Calculations on Mn2Ti3O8 (C2/m, No. 12) with r²SCAN+U, with HSE06's ε∞ yield a maximum phonon frequency ω_max at Γ (with NAC) of 758 cm^-1 and a zero-frequency birefringence of 2.96.
With r²SCAN+U, with HSE06's ε∞, we obtain for TiVO3 (R3c) a maximum phonon frequency ω_max at Γ (with NAC) of 677 cm^-1.